At the r2SCAN+SOC level, C11H9ClN4OS2 (No. 2) shows a spin splitting ΔE_VB of 0.00 meV, a valence-band spin-splitting strength α_v of 0.00 eV Å, a conduction-band spin splitting Δ_c of 0.00 meV and a spin-splitting parameter α of the conduction band of 0.00 eV Å.
According to r2SCAN+SOC, HgK2CsBr5 (No. 71) has a spin splitting ΔE_VB of 0.00 meV, a valence-band spin-splitting strength α_v of 0.00 eV Å, a conduction-band spin splitting Δ_c of 0.00 meV and a spin-splitting parameter α of the conduction band of 0.00 eV Å.
According to r2SCAN+SOC, Li2OHCl (No. 62) has a spin splitting ΔE_VB of 0.00 meV, a valence-band spin-splitting strength α_v of 0.00 eV Å, a conduction-band spin splitting Δ_c of 0.00 meV and a spin-splitting parameter α of the conduction band of 0.00 eV Å.
At the r2SCAN+SOC level, LiKO (No. 64) shows a spin splitting ΔE_VB of 0.00 meV, a valence-band spin-splitting strength α_v of 0.00 eV Å, a conduction-band spin splitting Δ_c of 0.00 meV and a spin-splitting parameter α of the conduction band of 0.00 eV Å.
At the r2SCAN+SOC level, BiSr2NaO (No. 123) shows a spin splitting ΔE_VB of 0.00 meV, a valence-band spin-splitting strength α_v of 0.00 eV Å, a conduction-band spin splitting Δ_c of 0.00 meV and a spin-splitting parameter α of the conduction band of 0.00 eV Å.
According to r2SCAN+SOC, C16H15N (P21) has a spin splitting ΔE_VB of 0.00 meV and a conduction-band spin splitting Δ_c of 0.00 meV.
At the r2SCAN+SOC level, Ga2CdBr2Cl6 (No. 147) shows a spin splitting ΔE_VB of 0.00 meV, a valence-band spin-splitting strength α_v of 0.00 eV Å, a conduction-band spin splitting Δ_c of 0.00 meV and a spin-splitting parameter α of the conduction band of 0.00 eV Å.
According to r2SCAN+SOC, LiCs2AsS4 (No. 36) has a spin splitting ΔE_VB of 0.00 meV and a conduction-band spin splitting Δ_c of 3 meV.
According to r2SCAN+SOC, MgAg2K2Cl6 (No. 166) has a spin splitting ΔE_VB of 0.00 meV, a valence-band spin-splitting strength α_v of 0.00 eV Å, a conduction-band spin splitting Δ_c of 0.00 meV and a spin-splitting parameter α of the conduction band of 0.00 eV Å.
At the r2SCAN+SOC level, CdKSbCl6 (No. 149) shows a spin splitting ΔE_VB of 0.00 meV and a conduction-band spin splitting Δ_c of 280 meV.
At the r2SCAN+SOC level, Sn3Mg2O8 (No. 186) shows a spin splitting ΔE_VB of 0.00 meV and a conduction-band spin splitting Δ_c of 0.00 meV.
At the r2SCAN+SOC level, GaBaNaS3 (No. 62) shows a spin splitting ΔE_VB of 0.00 meV, a valence-band spin-splitting strength α_v of 0.00 eV Å, a conduction-band spin splitting Δ_c of 0.00 meV and a spin-splitting parameter α of the conduction band of 0.00 eV Å.